Calculated properties

Calculations on AuIn3Te5 (R3) (element: Au) with r2SCAN+rVV10, harmonic yield a r2SCAN wavenumber of the lowest Γ-point optical phonon (negative when imaginary) of 23 cm^-1, a r2SCAN wavenumber of the highest optical mode at Γ excluding the non-analytical term of 187 cm^-1, a minimum r2SCAN phonon frequency at cell-doubling zone-boundary points (negative if imaginary) of 16 cm^-1, a phonon ω_min (r2SCAN, negative if imaginary, else 0) of 0 cm^-1, a highest phonon frequency calculated with r2SCAN of 189 cm^-1 and a r²SCAN mean phonon frequency of 100 cm^-1. Calculations on YTaGe (P4/nmm) with r2SCAN+rVV10, harmonic yield a r2SCAN wavenumber of the lowest Γ-point optical phonon (negative when imaginary) of 118 cm^-1, a r2SCAN wavenumber of the highest optical mode at Γ excluding the non-analytical term of 220 cm^-1, a minimum r2SCAN phonon frequency at cell-doubling zone-boundary points (negative if imaginary) of 46 cm^-1, a phonon ω_min (r2SCAN, negative if imaginary, else 0) of 0 cm^-1, a highest phonon frequency calculated with r2SCAN of 224 cm^-1 and a r²SCAN mean phonon frequency of 158 cm^-1. With r2SCAN, harmonic, we obtain for YRu2Si2 (I4/mmm, no. 139) a r2SCAN wavenumber of the lowest Γ-point optical phonon (negative when imaginary) of 140 cm^-1, a r2SCAN wavenumber of the highest optical mode at Γ excluding the non-analytical term of 400 cm^-1, a minimum r2SCAN phonon frequency at cell-doubling zone-boundary points (negative if imaginary) of 91 cm^-1, a phonon ω_min (r2SCAN, negative if imaginary, else 0) of 0 cm^-1, a highest phonon frequency calculated with r2SCAN of 400 cm^-1 and a r²SCAN mean phonon frequency of 242 cm^-1. With r2SCAN, harmonic, we obtain for LuBi3O6 (R-3, no. 148) a r2SCAN wavenumber of the lowest Γ-point optical phonon (negative when imaginary) of 35 cm^-1, a r2SCAN wavenumber of the highest optical mode at Γ excluding the non-analytical term of 656 cm^-1, a minimum r2SCAN phonon frequency at cell-doubling zone-boundary points (negative if imaginary) of 29 cm^-1, a phonon ω_min (r2SCAN, negative if imaginary, else 0) of 0 cm^-1, a highest phonon frequency calculated with r2SCAN of 656 cm^-1 and a r²SCAN mean phonon frequency of 262 cm^-1.